DFT results

- Li2SnSTe2 (P3m1, #156): rev-vdW-DF2 cell volume 146.0 Å³, number of atoms in the cell 6, volume per atom 24.33 Å³
- Zn3HgS3Se (Amm2, #38): MS0 cell volume 350.5 Å³, number of formula units Z 2, volume per atom 21.90 Å³
- InAlNSb (P3m1, #156): PBEsol cell volume (4 atoms) 85.46 Å³, volume per atom 21.36 Å³
- K2Na2OsO6 (potassium sodium osmium oxide) (C2/m, #12): r2SCAN cell volume 332.6 Å³, number of atoms in the cell 22
- Lu3InSe6 (lutetium indium selenide) (R-3, #148): r²SCAN+rVV10 cell volume (hexagonal axes) 1581 Å³, number of atoms in the cell 60, volume per atom 26.35 Å³
- Ti4Al3 intermetallic (P6/mmm, #191): r2SCAN cell volume (Z = 1) 113.1 Å³, volume per atom 16.16 Å³
- As3P (P-3m1, #164): rVV10 cell volume (8 atoms) 198.1 Å³
- Sc6GeTe2S3 (C2, #5): HSE06 cell volume 496.3 Å³, number of atoms in the cell 24
- B1 SnC: PBEsol cell volume 106.8 Å³, number of formula units Z 4
- Hf2N2S (P63/mmc): PET-MAD-S 1.6 (machine-learned potential) cell volume (Z = 2) 141.9 Å³, volume per atom 14.19 Å³
- Ca3BiPO8 (R3m): PBEsol cell volume (hexagonal axes, Z = 3) 530.7 Å³, volume per atom 13.61 Å³
- Pt2CuAl intermetallic (Pmmm, #47): HSE06 cell volume 55.07 Å³, number of atoms in the cell 4
- NiIr2 intermetallic (I4/mmm, #139): r2SCAN cell volume 78.30 Å³, number of atoms in the cell 6
- KCuFe(PO4)2 (P21/c, #14): r²SCAN+U cell volume (52 atoms) 647.9 Å³
- Y7Ir6 intermetallic (R-3m, #166): r2SCAN cell volume (hexagonal axes, Z = 3) 829.5 Å³, volume per atom 21.27 Å³
- BaSrHf2O6 (barium strontium hafnium oxide) (Pmm2, #25): r2SCAN cell volume 142.7 Å³, number of formula units Z 1
- zinc-blende AlP (F-43m, #216): PBEsol cell volume 163.5 Å³, number of atoms in the cell 8, volume per atom 20.43 Å³
- Ga4PAsSb2 (Amm2, #38): WC cell volume (16 atoms) 404.5 Å³, volume per atom 25.28 Å³
- Tl2WO6 (thallium tungsten oxide) (P2/c, #13): r²SCAN+rVV10 cell volume (36 atoms) 462.6 Å³
- YGa3N4 (yttrium gallium nitride) (Pm-3m, #221): PBEsol cell volume 88.55 Å³, number of formula units Z 1
- Nb4WCN4 (P3m1): LDA cell volume (10 atoms) 106.3 Å³
- WVS2Te2 (P3m1, #156): LDA cell volume (6 atoms) 119.6 Å³
- FeAlTiO5 (iron aluminum titanium oxide) (Cm, #8): r²SCAN+U cell volume 348.5 Å³, number of atoms in the cell 32, volume per atom 10.89 Å³
- Cd4HgS2Se3 (Cm, #8): Stillinger-Weber (force field) cell volume 531.7 Å³, number of formula units Z 2, volume per atom 26.58 Å³
- Sn2Si5C (I-4, #82): HSE06 cell volume (16 atoms) 315.0 Å³
- ZnBe2I4Br2 (P-4n2, #118): r²SCAN+rVV10 cell volume (Z = 2) 576.0 Å³
- HfGeO4 (P-4m2, #115): PBE cell volume (6 atoms) 65.34 Å³, volume per atom 10.89 Å³
- BiCl (bismuth chloride) (C2/m, #12): r²SCAN+D4 cell volume 504.7 Å³, number of atoms in the cell 16
- Zn3Sn2ON4 (Cc, #9): r2SCAN cell volume (40 atoms) 528.4 Å³, volume per atom 13.21 Å³
- α-quartz-type GaAsO4: PBE cell volume (18 atoms) 263.5 Å³
- Mo4IrPt2Ag (Pmm2): MACE-MPA-0 (machine-learned potential) cell volume 123.3 Å³, number of atoms in the cell 8
- Rb2SiH5F (I4mm, #107): LDA cell volume (Z = 2) 244.2 Å³